Calculated properties

[GGA-PBEsol] IrPt (P-6m2): c-axis electron-phonon resistivity at 300 K = 17.34 uOhm cm, EPC constant λ = 0.671, mean free path le of conduction electrons at 300 K = 2.972 nm